Computed values

When the neutral vanadium vacancy (Vac_{V}) (next to 1 S and 5 Se) in Mo₂V₂S₅Se₃ (Pm) (24-atom supercell, referenced to the pure elements) is calculated with vdW-DF2 (remark: doubtful: it includes the strain energy of another functional's geometry), the E_f is 3.50 eV.